## C15 HfV2 [Fd-3m]
r2SCAN results
unit-cell volume: 398.9 Å³
number of atoms in the cell: 24

## orthorhombic BaLa3Ga4 [Pmmn]
r2SCAN+rVV10 results
volume of the unit cell (16 atoms): 484.0 Å³
volume per atom: 30.25 Å³

## cubic HfTiIr6 [Fm-3m]
PET-MAD-S 1.6 (machine-learned potential) results
volume of the conventional unit cell: 474.9 Å³
number of formula units Z: 4

## hexagonal La2AuZnGe2 [P-6m2]
PBEsol results
unit-cell volume: 137.8 Å³
number of atoms in the cell: 6
volume per atom: 22.96 Å³

## tetragonal Al2Pt [I4/mmm]
PET-OMat-S (machine-learned potential) results
volume of the unit cell (Z = 2): 91.90 Å³

## monoclinic RbKGe2Cl6 [Pm]
r2SCAN+rVV10 results
unit-cell volume: 286.1 Å³
number of atoms in the cell: 10

## hexagonal LaPd2Ag3 [P6/mmm]
PBEsol results
cell volume: 115.3 Å³
number of atoms in the cell: 6

## hexagonal ScCu3Al2 [P63/mmc]
r2SCAN results
unit cell volume: 173.9 Å³
number of atoms in the cell: 12

## Sn3Si7 [Imm2]
PET-MAD-S 1.6 (machine-learned potential) results
volume of the unit cell (20 atoms): 482.9 Å³

## orthorhombic TlBF4 [Pnma]
r2SCAN+rVV10 results
conventional cell volume (24 atoms): 353.8 Å³

## trigonal ZrTiNi2Au2Al2 [P3m1]
PET-OMat-S (machine-learned potential) results
unit cell volume: 129.2 Å³
number of atoms in the cell: 8

## hcp Li [P63/mmc]
r2SCAN results
conventional cell volume (2 atoms): 42.01 Å³
volume per atom: 21.01 Å³

## BiP9 [P21/c]
HSE06 results
unit-cell volume (Z = 4): 1059 Å³
volume per atom: 26.47 Å³

## trigonal Ru7Ir3 [P3m1]
MACE-MPA-0 (machine-learned potential) results
cell volume: 140.1 Å³
number of atoms in the cell: 10
volume per atom: 14.01 Å³

## W
PBE results
conventional cell volume: 32.02 Å³
number of atoms in the cell: 2

## orthorhombic BaPb3Te4 [Cmmm]
PBEsol results
volume of the unit cell: 569.0 Å³
number of atoms in the cell: 16
volume per atom: 35.56 Å³